optB88-vdW gives rhombohedral Al5N2P3 in R3m a volume of the unit cell (hexagonal axes, Z = 3) of 491.0 Å³ and a volume per atom of 16.37 Å³.